DFT (PBEsol) predicts that CaSn (P4/mmm, no. 123) has a unit-cell volume (2 atoms) of 53.50 Å³.
DFT (PBEsol) predicts that MnNb₁₅C₁₆ (Im3̄m, No. 229) has a unit-cell volume of 697.0 Å³ and a number of formula units Z of 2.
r2SCAN meta-GGA gives ZrTaPtZn (P4mm, no. 99) a conventional cell volume of 69.53 Å³ and a number of atoms in the cell of 4.
r2SCAN meta-GGA predicts that Gd<sub>2</sub>OS<sub>2</sub> (P2<sub>1</sub>/c, no. 14) has a volume of the unit cell (20 atoms) of 400.0 Å³ and a volume per atom of 20.00 Å³.
DFT (PBEsol) gives Zr<sub>4</sub>CN<sub>3</sub> (Pm-3m, no. 221) a volume of the conventional unit cell (Z = 1) of 96.13 Å³.
r2SCAN+rVV10 predicts that La<sub>5</sub>Sb<sub>4</sub>Te (Immm, no. 71) has a cell volume V of 692.2 Å³ and a number of atoms in the cell of 20.
DFT (PBEsol) predicts that LaPdBi<sub>2</sub> (P4/nmm, no. 129) has a unit cell volume of 210.9 Å³, a number of formula units Z of 2 and a volume per atom of 26.36 Å³.
MACE-MPA-0 (machine-learned potential) predicts that WC (I4<sub>1</sub>/amd, no. 141) has a volume of the unit cell of 180.1 Å³ and a number of formula units Z of 8.
PBE+D3(BJ) predicts that WMoTe<sub>4</sub> (Pmn2<sub>1</sub>, no. 31) has a cell volume of 294.7 Å³, a number of formula units Z of 2 and a volume per atom of 24.56 Å³.
PET-OMAD-S (machine-learned potential) gives Sn<sub>3</sub>Ge<sub>4</sub>Si<sub>3</sub> (Imm2, no. 44) a conventional cell volume of 503.4 Å³ and a number of formula units Z of 2.
optB88-vdW gives NiAl (Pmmn, no. 59) a conventional cell volume (Z = 2) of 50.15 Å³.
r2SCAN meta-GGA gives KCrO<sub>2</sub> (I-42d, no. 122) a cell volume V (16 atoms) of 240.5 Å³.
r2SCAN+U+rVV10 gives RbNaCoI4 (P21/m) a unit-cell volume (14 atoms) of 542.5 Å³.
r2SCAN+rVV10 predicts that LiPaO<sub>3</sub> (R-3m, no. 166) has a volume of the unit cell (hexagonal axes) of 369.0 Å³ and a number of formula units Z of 6.
rev-vdW-DF2 predicts that In2PI (P-6m2) has a cell volume V (Z = 2) of 305.1 Å³ and a volume per atom of 38.14 Å³.
r2SCAN+rVV10 predicts that PdGeS2Se (C2/m) has a volume of the unit cell of 448.4 Å³ and a number of formula units Z of 4.
r2SCAN meta-GGA gives Gd2Co3Ga9 (Cmcm) a volume of the unit cell of 870.8 Å³, a number of formula units Z of 4 and a volume per atom of 15.55 Å³.
vdW-DF-C09 gives Ca<sub>2</sub>SF<sub>2</sub> (P-3m1, no. 164) a cell volume of 85.13 Å³, a number of atoms in the cell of 5 and a volume per atom of 17.03 Å³.
r2SCAN meta-GGA predicts that Ba<sub>4</sub>Mg<sub>2</sub>PtAuSn<sub>4</sub> (Imm2, no. 44) has a unit cell volume of 799.5 Å³ and a number of formula units Z of 2.
SG4 predicts that Pb<sub>3</sub>CdSnTe<sub>5</sub> (R3m, no. 160) has a unit cell volume (hexagonal axes, Z = 3) of 937.5 Å³ and a volume per atom of 31.25 Å³.
r2SCAN+D3(BJ)+SOC gives CuAlSiSe4 (I-4) a cell volume V of 311.0 Å³, a number of atoms in the cell of 14 and a volume per atom of 22.21 Å³.
BEEF-vdW predicts that LaZnGa<sub>3</sub> (I-4m2, no. 119) has a conventional cell volume of 206.1 Å³ and a number of formula units Z of 2.
r2SCAN meta-GGA gives NaSr<sub>2</sub>Pb<sub>2</sub>B<sub>3</sub>N<sub>6</sub> (Fmmm, no. 69) a cell volume V (56 atoms) of 862.5 Å³.
r2SCAN+rVV10 predicts that NaAgS (Fddd, no. 70) has a conventional cell volume of 1088 Å³, a number of formula units Z of 16 and a volume per atom of 22.67 Å³.
r2SCAN meta-GGA gives SrSe (P6<sub>3</sub>/mmc, no. 194) a volume of the conventional unit cell of 124.3 Å³, a number of atoms in the cell of 4 and a volume per atom of 31.06 Å³.
HSE06 hybrid DFT predicts that CsLuS2 (P63/mmc) has a volume of the conventional unit cell (Z = 2) of 223.7 Å³.
DFT (PBEsol) gives Ti8Ni3Ag (P4/mmm) a cell volume of 177.1 Å³ and a number of atoms in the cell of 12.
HSE06 hybrid DFT predicts that Pt2Fe7 (P-31m) (remark: doubtful: the cells may be in different spin or electronic states, so their differences needn't come from the stated change) has a volume of the unit cell (Z = 1) of 121.4 Å³.
HSE06 hybrid DFT predicts that Co2ZnSi (Cmmm) has a unit cell volume of 86.09 Å³ and a number of atoms in the cell of 8.
PBEsol+D3(BJ) predicts that BaI2 (P-62m) has a cell volume of 344.8 Å³ and a number of atoms in the cell of 9.
r2SCAN meta-GGA gives LaAg<sub>5</sub>Zn<sub>7</sub> (C2, no. 5) a unit cell volume (26 atoms) of 458.0 Å³.
r2SCAN meta-GGA predicts that Cs<sub>2</sub>CoO<sub>4</sub> (Pnma, no. 62) has a cell volume (Z = 4) of 584.6 Å³ and a volume per atom of 20.88 Å³.